First-principles data

Task: estimate the r2SCAN+rVV10, harmonic, at constant volume result for Ag2HgGeTeSe3 (Cm).
Answer: molar heat capacity at constant volume at 298 K (harmonic, r²SCAN) 192.8 J/(mol K)

Task: estimate the PBEsol+DMFT result for Ni3Cu (Pmm2).
Answer: Sommerfeld coefficient γ 67.44 mJ/(mol K²)